{"compound": "RhPd3Si4", "space_group": "Pm", "method": "r2SCAN", "real relative permittivity (n² − k²) at 633 nm": 7.3, "ε2 at 633 nm": 17}
{"compound": "montebrasite (LiAl(PO4)(OH))", "method": "r2SCAN", "45 component of the elastic stiffness tensor in Voigt notation [GPa]": 4.9, "46 component of the elastic stiffness tensor in Voigt notation [GPa]": 10.3, "56 component of the elastic stiffness tensor in Voigt notation [GPa]": 8.3}
{"compound": "BaGa2Al4", "space_group": "Cmmm", "method": "PET-OMAD-S (machine-learned potential)", "remark": "without LO-TO splitting", "maximum zone-center phonon frequency (no LO-TO splitting) [cm^-1]": 282}
{"compound": "Ti4TaRu", "space_group": "C2/m", "method": "r2SCAN", "net magnetic moment μ [μ_B/atom]": 0.00}
{"compound": "CaAg2Au8", "space_group": "C2/m", "method": "r2SCAN", "Vzz at the Ca nucleus [×10²¹ V/m²]": 0.27, "(Vxx − Vyy)/Vzz at the Ca site": 0.04, "modulus of the calcium nuclear quadrupole coupling e²Qq/h [MHz]": 0.267, "highest pure quadrupole resonance frequency of calcium [MHz]": 0.057, "Vzz at the Ag nucleus [×10²¹ V/m²]": -1.46, "(Vxx − Vyy)/Vzz at the Ag site": 0.44}
{"compound": "Yb3Ga5O12", "space_group": "Ia-3d", "system": "at 600 K", "method": "r2SCAN", "volumetric heat capacity at constant volume [MJ/(m³ K)]": 3.39, "cubic-to-harmonic force ratio in percent at classical thermal displacements": 21}
{"compound": "MoIr2Zn2", "space_group": "Cmmm", "method": "r2SCAN", "remark": "elastically unstable", "44 component of the elastic stiffness tensor in Voigt notation [GPa]": -55.3, "55 component of the elastic stiffness tensor in Voigt notation [GPa]": 92.5, "66 component of the elastic stiffness tensor in Voigt notation [GPa]": 106}
{"compound": "Ca3MoO6", "space_group": "C2/m", "system": "holes", "method": "HSE06 with spin–orbit coupling", "remark": "The holes are so heavy that they may hop rather than move in bands, which the calculation assumes", "thermopower S with 1e+18 carriers/cm³ at 600 K [uV/K]": 857, "thermopower S with 1e+19 carriers/cm³ at 600 K [uV/K]": 658, "thermopower S with 1e+20 carriers/cm³ at 600 K [uV/K]": 460, "thermopower S with 1e+21 carriers/cm³ at 600 K [uV/K]": 261}
{"compound": "GeSiS3", "space_group": "C2/m", "method": "r2SCAN+rVV10", "modulus of elasticity in shear [GPa]": 18, "modulus of elasticity [GPa]": 45}
{"compound": "YCu6Ge2", "space_group": "P4/mmm", "method": "r2SCAN", "imaginary part of the interband dielectric function at 3 eV": 9.4, "imaginary part of the interband dielectric function at 5 eV": 6.7}
{"compound": "Al2Se2Te", "space_group": "I41md", "system": "Se-site As, 1 in 16", "method": "r2SCAN", "lattice parameter along the a axis [Å]": 7.328, "lattice constant c [Å]": 10.88, "⟨d⟩ from the doped site to its 3 NNs [Å]": 2.437, "lattice volume change on a per-atom basis [%]": 0.834}
{"compound": "Hf2CoIrSb2", "space_group": "Pm", "method": "r2SCAN shifted to the HSE06 gap", "long-wavelength index of refraction": 3.84, "ε∞": 14.7, "RI at 589 nm": 4.81, "birefringence Δn at long wavelengths": 0.017, "birefringence Δn at 589 nm": 0.019, "photon energy at which the direct absorption coefficient reaches 1 μm⁻¹ [eV]": 2.02}